r²SCAN run on perovskite YTiO3 in Pnma, W substituting for Ti, 1 in 8 (remark: doubtful: differences from other cells or methods may come from unequal k-meshes, smearings or other settings) finished: largest spin moment on one atom = 1.453 μB
r²SCAN run on Sr2ScGaO5 in Ima2 finished: electron Frohlich coupling = 2.16, electron polaron binding = 142 meV, electron polaron mass = 0.72 m_e, hole Frohlich coupling = 3.52, hole polaron binding = 238 meV, mean longitudinal polar phonon = 64 meV
r2SCAN+rVV10 run on Pm-3m HoRh (111) on P-3m1 Ge2As2Te5 (0001) (remark: this method failed a lab check: work of separation) finished: work of separation = 2.00 J/m²
r²SCAN run on V6Rh5Pt in Immm finished: elastic constant (C11) = 293 GPa, elastic constant (C12) = 169 GPa, elastic constant (C13) = 181 GPa, elastic constant (C22) = 389 GPa, elastic constant (C23) = 157 GPa, elastic constant (C33) = 277 GPa